| Formula | Method | Remark | Calculated VBM-to-CBM gap of the slab [eV] |
|---|---|---|---|
| a-SiO2/largely crystalline HfO2 with a dipole layer of mixed oxide, 50% Ga plus 50% Mo | r2SCAN with HSE06's opening | a learned potential made the glass | 3.462 |
| a-SiO2/largely crystalline HfO2 with a dipole layer of mixed oxide, 75% Mg plus 25% Ba | r2SCAN with HSE06's opening | a learned potential made the glass | 4.863 |